Simulation summary

- Zn$_2$AlO$_2$N (space group Cmc2$_1$), at 600 K: r2SCAN lattice thermal conductivity 11 W/(m K), isotopically pure lattice thermal conductivity 11 W/(m K), lattice thermal conductivity in 100 nm grains 5.9 W/(m K), lattice thermal diffusivity 3.3 mm²/s, isochoric heat capacity 3.36 MJ/(m³ K), heat capacity weighted anharmonic linewidth percent of frequency 2.3
- a-B$_2$O$_3$-CaO-SiO$_2$-Al$_2$O$_3$ (molar ratio 42.5:26.9:23.9:6.7): r²SCAN+rVV10 (remark: a learned potential made the glass) density 2.386 g/cm³, Young's modulus 52.023 GPa, mean coordination of the cations 4.046, mean bond length 1.777 Å, formation energy -2.825 eV/atom
- KCaAcBr$_6$ (space group P-31c): r²SCAN+rVV10 quadrupole coupling size (Ca) 0.066 MHz, highest NQR line (Ca) 0.014 MHz, field gradient Vzz (Ac) 8.02 ×10²¹ V/m², field gradient's asymmetry (Ac) 0.00, field gradient Vzz (Br) -6.78 ×10²¹ V/m², field gradient's asymmetry (Br) 0.03
- P63/mmc Ti2GaN(0001) on R-3c NdAlO3(10-11): r²SCAN+rVV10 (remark: this method failed a lab check: work of separation) work of separation 1.91 J/m²